Simulation summary

1. potassium radium tantalum sulfide (KRaTaS<sub>4</sub>) in P2<sub>1</sub>/m: r2SCAN+rVV10 shifted to the HSE06 gap energy at which direct absorption first reaches 1 per micrometre 3.80 eV, calculated onset–gap separation (E<sub>onset</sub> − E<sub>gap</sub>) 0.26 eV, energy at which direct absorption first reaches 10 per micrometre 3.96 eV, coefficient of direct absorption for 589 nm light 0.00 per μm, maximum theoretical PV efficiency for a 0.5-micrometer-thick absorber (direct absorption only) 0.3 %
2. magnesium orthoarsenate in P2<sub>1</sub>/c: r2SCAN shifted to the HSE06 gap energy at which direct absorption first reaches 1 per micrometre 6.32 eV, calculated onset–gap separation (E<sub>onset</sub> − E<sub>gap</sub>) 0.35 eV, energy at which direct absorption first reaches 10 per micrometre 6.89 eV, coefficient of direct absorption for 589 nm light 0.00 per μm, maximum theoretical PV efficiency for a 0.5-micrometer-thick absorber (direct absorption only) 0.0 %
3. NaSn(C<sub>2</sub>O<sub>4</sub>)F·H<sub>2</sub>O in P-1: r2SCAN+rVV10 shifted to the HSE06 gap energy at which direct absorption first reaches 1 per micrometre 3.95 eV, calculated onset–gap separation (E<sub>onset</sub> − E<sub>gap</sub>) 0.04 eV, energy at which direct absorption first reaches 10 per micrometre 4.43 eV, coefficient of direct absorption for 589 nm light 0.00 per μm, maximum theoretical PV efficiency for a 0.5-micrometer-thick absorber (direct absorption only) 0.0 %
4. KTl2CeOF5 in I4mm: r2SCAN shifted to the HSE06 gap energy at which direct absorption first reaches 1 per micrometre 4.90 eV, calculated onset–gap separation (E<sub>onset</sub> − E<sub>gap</sub>) 0.43 eV, energy at which direct absorption first reaches 10 per micrometre 5.55 eV, coefficient of direct absorption for 589 nm light 0.00 per μm, maximum theoretical PV efficiency for a 0.5-micrometer-thick absorber (direct absorption only) 0.0 %
5. GdGeSbO<sub>6</sub> in P312: r2SCAN shifted to the HSE06 gap energy at which direct absorption first reaches 1 per micrometre 5.77 eV, calculated onset–gap separation (E<sub>onset</sub> − E<sub>gap</sub>) 0.34 eV, energy at which direct absorption first reaches 10 per micrometre 6.25 eV, coefficient of direct absorption for 589 nm light 0.00 per μm, maximum theoretical PV efficiency for a 0.5-micrometer-thick absorber (direct absorption only) 0.0 %
6. C<sub>6</sub>H<sub>12</sub>N<sub>2</sub>O<sub>5</sub> in C2/c: r2SCAN+rVV10 shifted to the HSE06 gap energy at which direct absorption first reaches 1 per micrometre 7.34 eV, calculated onset–gap separation (E<sub>onset</sub> − E<sub>gap</sub>) 0.14 eV, energy at which direct absorption first reaches 10 per micrometre 7.80 eV, coefficient of direct absorption for 589 nm light 0.00 per μm, maximum theoretical PV efficiency for a 0.5-micrometer-thick absorber (direct absorption only) 0.0 %
7. CsK<sub>2</sub>AsS<sub>4</sub> in I-42m: r2SCAN+rVV10 shifted to the HSE06 gap energy at which direct absorption first reaches 1 per micrometre 3.83 eV, calculated onset–gap separation (E<sub>onset</sub> − E<sub>gap</sub>) 0.52 eV, energy at which direct absorption first reaches 10 per micrometre 4.38 eV, coefficient of direct absorption for 589 nm light 0.00 per μm, maximum theoretical PV efficiency for a 0.5-micrometer-thick absorber (direct absorption only) 0.5 %
8. PH4Br in P4/nmm: r2SCAN+rVV10 shifted to the HSE06 gap energy at which direct absorption first reaches 1 per micrometre 5.47 eV, calculated onset–gap separation (E<sub>onset</sub> − E<sub>gap</sub>) 0.16 eV, energy at which direct absorption first reaches 10 per micrometre 5.68 eV, coefficient of direct absorption for 589 nm light 0.00 per μm, maximum theoretical PV efficiency for a 0.5-micrometer-thick absorber (direct absorption only) 0.0 %
9. Cs<sub>2</sub>CrBr<sub>2</sub>Cl<sub>2</sub> in Cmce: r2SCAN+U+rVV10 shifted to the HSE06 gap energy at which direct absorption first reaches 1 per micrometre 3.22 eV, calculated onset–gap separation (E<sub>onset</sub> − E<sub>gap</sub>) 0.02 eV, energy at which direct absorption first reaches 10 per micrometre 3.23 eV, coefficient of direct absorption for 589 nm light 0.00 per μm, maximum theoretical PV efficiency for a 0.5-micrometer-thick absorber (direct absorption only) 2.7 %
10. NaCoAsO<sub>4</sub> in R-3: r2SCAN+U shifted to the HSE06 gap energy at which direct absorption first reaches 1 per micrometre 4.14 eV, calculated onset–gap separation (E<sub>onset</sub> − E<sub>gap</sub>) 0.50 eV, energy at which direct absorption first reaches 10 per micrometre 5.53 eV, coefficient of direct absorption for 589 nm light 0.00 per μm, maximum theoretical PV efficiency for a 0.5-micrometer-thick absorber (direct absorption only) 0.0 %
11. lead magnesium chloride (PbMg<sub>3</sub>Cl<sub>8</sub>) in R-3m: r2SCAN shifted to the HSE06 gap+SOC energy at which direct absorption first reaches 1 per micrometre 4.64 eV, calculated onset–gap separation (E<sub>onset</sub> − E<sub>gap</sub>) 0.44 eV, energy at which direct absorption first reaches 10 per micrometre 4.64 eV, coefficient of direct absorption for 589 nm light 0.00 per μm, maximum theoretical PV efficiency for a 0.5-micrometer-thick absorber (direct absorption only) 0.0 %
12. lithium magnesium indium oxide (LiMgInO<sub>3</sub>) in Imm2: r2SCAN shifted to the HSE06 gap energy at which direct absorption first reaches 1 per micrometre 4.59 eV, calculated onset–gap separation (E<sub>onset</sub> − E<sub>gap</sub>) 0.39 eV, energy at which direct absorption first reaches 10 per micrometre 5.14 eV, coefficient of direct absorption for 589 nm light 0.00 per μm, maximum theoretical PV efficiency for a 0.5-micrometer-thick absorber (direct absorption only) 0.0 %
13. potassium thallium tungsten sulfide (KTlWS<sub>4</sub>) in P2<sub>1</sub>/m: r2SCAN+rVV10 shifted to the HSE06 gap energy at which direct absorption first reaches 1 per micrometre 2.91 eV, calculated onset–gap separation (E<sub>onset</sub> − E<sub>gap</sub>) 0.27 eV, energy at which direct absorption first reaches 10 per micrometre 3.09 eV, coefficient of direct absorption for 589 nm light 0.00 per μm, maximum theoretical PV efficiency for a 0.5-micrometer-thick absorber (direct absorption only) 5.2 %
14. C14H14FeO7 in P21: r2SCAN+rVV10 shifted to the HSE06 gap energy at which direct absorption first reaches 1 per micrometre 4.62 eV, calculated onset–gap separation (E<sub>onset</sub> − E<sub>gap</sub>) 0.00 eV, energy at which direct absorption first reaches 10 per micrometre 4.62 eV, coefficient of direct absorption for 589 nm light 0.00 per μm, maximum theoretical PV efficiency for a 0.5-micrometer-thick absorber (direct absorption only) 0.0 %
15. C7H8O2S in P-1: r2SCAN+rVV10 shifted to the HSE06 gap energy at which direct absorption first reaches 1 per micrometre 3.60 eV, calculated onset–gap separation (E<sub>onset</sub> − E<sub>gap</sub>) 0.05 eV, energy at which direct absorption first reaches 10 per micrometre 3.85 eV, coefficient of direct absorption for 589 nm light 0.00 per μm, maximum theoretical PV efficiency for a 0.5-micrometer-thick absorber (direct absorption only) 0.8 %
16. Li3SmBi2S6 in C2/m: r2SCAN shifted to the HSE06 gap (remark: 4f levels left out) energy at which direct absorption first reaches 1 per micrometre 3.13 eV, calculated onset–gap separation (E<sub>onset</sub> − E<sub>gap</sub>) 0.44 eV, energy at which direct absorption first reaches 10 per micrometre 3.33 eV, coefficient of direct absorption for 589 nm light 0.00 per μm, maximum theoretical PV efficiency for a 0.5-micrometer-thick absorber (direct absorption only) 3.0 %
17. Rb2Al2O(OH)6 in Aea2: r2SCAN shifted to the HSE06 gap energy at which direct absorption first reaches 1 per micrometre 6.78 eV, calculated onset–gap separation (E<sub>onset</sub> − E<sub>gap</sub>) 0.48 eV, energy at which direct absorption first reaches 10 per micrometre 7.67 eV, coefficient of direct absorption for 589 nm light 0.00 per μm, maximum theoretical PV efficiency for a 0.5-micrometer-thick absorber (direct absorption only) 0.0 %
18. C<sub>11</sub>H<sub>16</sub>N<sub>2</sub>O<sub>3</sub> in P-1: r2SCAN+rVV10 shifted to the HSE06 gap energy at which direct absorption first reaches 1 per micrometre 4.22 eV, calculated onset–gap separation (E<sub>onset</sub> − E<sub>gap</sub>) 0.06 eV, energy at which direct absorption first reaches 10 per micrometre 4.23 eV, coefficient of direct absorption for 589 nm light 0.00 per μm, maximum theoretical PV efficiency for a 0.5-micrometer-thick absorber (direct absorption only) 0.0 %
19. Ba<sub>2</sub>UO<sub>2</sub>(PO<sub>4</sub>)<sub>2</sub> in C2/m: r2SCAN shifted to the HSE06 gap energy at which direct absorption first reaches 1 per micrometre 4.45 eV, calculated onset–gap separation (E<sub>onset</sub> − E<sub>gap</sub>) 0.19 eV, energy at which direct absorption first reaches 10 per micrometre 4.76 eV, coefficient of direct absorption for 589 nm light 0.00 per μm, maximum theoretical PV efficiency for a 0.5-micrometer-thick absorber (direct absorption only) 0.0 %
20. rubidium lanthanum molybdenum oxide (RbLaMo<sub>2</sub>O<sub>8</sub>) in P4/nnc: r2SCAN shifted to the HSE06 gap energy at which direct absorption first reaches 1 per micrometre 5.46 eV, calculated onset–gap separation (E<sub>onset</sub> − E<sub>gap</sub>) 0.15 eV, energy at which direct absorption first reaches 10 per micrometre 5.61 eV, coefficient of direct absorption for 589 nm light 0.00 per μm, maximum theoretical PV efficiency for a 0.5-micrometer-thick absorber (direct absorption only) 0.0 %
21. C<sub>8</sub>H<sub>9</sub>BrO<sub>2</sub> in Pnma: r2SCAN+rVV10 shifted to the HSE06 gap energy at which direct absorption first reaches 1 per micrometre 4.82 eV, calculated onset–gap separation (E<sub>onset</sub> − E<sub>gap</sub>) 0.28 eV, energy at which direct absorption first reaches 10 per micrometre 4.95 eV, coefficient of direct absorption for 589 nm light 0.00 per μm, maximum theoretical PV efficiency for a 0.5-micrometer-thick absorber (direct absorption only) 0.0 %
22. cesium rubidium beryllium bromide (CsRbBeBr<sub>4</sub>) in P2<sub>1</sub>/m: r2SCAN+rVV10 shifted to the HSE06 gap energy at which direct absorption first reaches 1 per micrometre 6.11 eV, calculated onset–gap separation (E<sub>onset</sub> − E<sub>gap</sub>) 0.25 eV, energy at which direct absorption first reaches 10 per micrometre 6.80 eV, coefficient of direct absorption for 589 nm light 0.00 per μm, maximum theoretical PV efficiency for a 0.5-micrometer-thick absorber (direct absorption only) 0.0 %
23. C<sub>24</sub>H<sub>16</sub>Cl<sub>4</sub>Hg<sub>2</sub>N<sub>6</sub> in P-1: r2SCAN+rVV10 shifted to the HSE06 gap energy at which direct absorption first reaches 1 per micrometre 3.13 eV, calculated onset–gap separation (E<sub>onset</sub> − E<sub>gap</sub>) 0.02 eV, energy at which direct absorption first reaches 10 per micrometre 3.23 eV, coefficient of direct absorption for 589 nm light 0.00 per μm, maximum theoretical PV efficiency for a 0.5-micrometer-thick absorber (direct absorption only) 3.2 %
24. Ag<sub>2</sub>C<sub>2</sub>O<sub>5</sub> in P1: r2SCAN shifted to the HSE06 gap energy at which direct absorption first reaches 1 per micrometre 4.30 eV, calculated onset–gap separation (E<sub>onset</sub> − E<sub>gap</sub>) 0.70 eV, energy at which direct absorption first reaches 10 per micrometre 5.84 eV, coefficient of direct absorption for 589 nm light 0.00 per μm, maximum theoretical PV efficiency for a 0.5-micrometer-thick absorber (direct absorption only) 0.2 %
25. aluminium niobate in C2/m: r2SCAN shifted to the HSE06 gap energy at which direct absorption first reaches 1 per micrometre 5.04 eV, calculated onset–gap separation (E<sub>onset</sub> − E<sub>gap</sub>) 0.53 eV, energy at which direct absorption first reaches 10 per micrometre 5.31 eV, coefficient of direct absorption for 589 nm light 0.00 per μm, maximum theoretical PV efficiency for a 0.5-micrometer-thick absorber (direct absorption only) 0.0 %
26. Tl<sub>2</sub>Al<sub>2</sub>O(PO<sub>4</sub>)<sub>2</sub> in P-1: r2SCAN shifted to the HSE06 gap energy at which direct absorption first reaches 1 per micrometre 5.38 eV, calculated onset–gap separation (E<sub>onset</sub> − E<sub>gap</sub>) 0.32 eV, energy at which direct absorption first reaches 10 per micrometre 5.50 eV, coefficient of direct absorption for 589 nm light 0.00 per μm, maximum theoretical PV efficiency for a 0.5-micrometer-thick absorber (direct absorption only) 0.0 %
27. C6H14CuN2O5 in C2/c: r2SCAN+rVV10 shifted to the HSE06 gap energy at which direct absorption first reaches 1 per micrometre 5.72 eV, calculated onset–gap separation (E<sub>onset</sub> − E<sub>gap</sub>) 1.45 eV, energy at which direct absorption first reaches 10 per micrometre 5.81 eV, coefficient of direct absorption for 589 nm light 0.00 per μm, maximum theoretical PV efficiency for a 0.5-micrometer-thick absorber (direct absorption only) 0.0 %
28. GdCu2ScO4 in P-3m1: r2SCAN shifted to the HSE06 gap energy at which direct absorption first reaches 1 per micrometre 3.78 eV, calculated onset–gap separation (E<sub>onset</sub> − E<sub>gap</sub>) 0.09 eV, energy at which direct absorption first reaches 10 per micrometre 3.82 eV, coefficient of direct absorption for 589 nm light 0.00 per μm, maximum theoretical PV efficiency for a 0.5-micrometer-thick absorber (direct absorption only) 0.3 %
29. MnInSnCl₅ in C2/c: r2SCAN+U+rVV10 shifted to the HSE06 gap energy at which direct absorption first reaches 1 per micrometre 4.01 eV, calculated onset–gap separation (E<sub>onset</sub> − E<sub>gap</sub>) 0.23 eV, energy at which direct absorption first reaches 10 per micrometre 4.09 eV, coefficient of direct absorption for 589 nm light 0.00 per μm, maximum theoretical PV efficiency for a 0.5-micrometer-thick absorber (direct absorption only) 0.0 %
30. cesium potassium silver oxide (Cs<sub>2</sub>KAgO<sub>2</sub>) in Pnnm: r2SCAN+rVV10 shifted to the HSE06 gap energy at which direct absorption first reaches 1 per micrometre 3.37 eV, calculated onset–gap separation (E<sub>onset</sub> − E<sub>gap</sub>) 0.27 eV, energy at which direct absorption first reaches 10 per micrometre 4.31 eV, coefficient of direct absorption for 589 nm light 0.00 per μm, maximum theoretical PV efficiency for a 0.5-micrometer-thick absorber (direct absorption only) 1.7 %
31. CaBiO(PO<sub>4</sub>) in P-1: r2SCAN shifted to the HSE06 gap+SOC energy at which direct absorption first reaches 1 per micrometre 4.55 eV, calculated onset–gap separation (E<sub>onset</sub> − E<sub>gap</sub>) 0.10 eV, energy at which direct absorption first reaches 10 per micrometre 4.99 eV, coefficient of direct absorption for 589 nm light 0.00 per μm, maximum theoretical PV efficiency for a 0.5-micrometer-thick absorber (direct absorption only) 0.0 %
32. silver copper cobalt fluoride (Ag<sub>2</sub>CuCoF<sub>6</sub>) in P2<sub>1</sub>/c: r2SCAN+U shifted to the HSE06 gap energy at which direct absorption first reaches 1 per micrometre 3.41 eV, calculated onset–gap separation (E<sub>onset</sub> − E<sub>gap</sub>) 0.39 eV, energy at which direct absorption first reaches 10 per micrometre 3.93 eV, coefficient of direct absorption for 589 nm light 0.00 per μm, maximum theoretical PV efficiency for a 0.5-micrometer-thick absorber (direct absorption only) 1.7 %